Task: estimate the HSE06+D3 result for C18H4F4N4S4 (P-1) (under 4.5 GPa).
Answer: longest distance from H to its first shell of neighbours 1.079 Å and change in volume -18.11 %